[r2SCAN+U] V0.5Sn0.5O2 in Pmma, random mixed crystal: mixing energy per atom (ΔE_mix) = 32.6 meV per atom, Ω (regular solution model) = 0.391 eV per shared site, spin magnetisation per atom = 0.17 Bohr magnetons per atom, calculated density = 5.89 g/cm3, deviation from Vegard's law, (V − V_Vegard)/V_Vegard = 0.5 %
[DFT (r2SCAN)] Sr2Ni3PdSb4 in P-4m2: spectral extent of optical hyperbolicity = 0.00 eV, interband ε2 averaged over 800–2500 nm = 29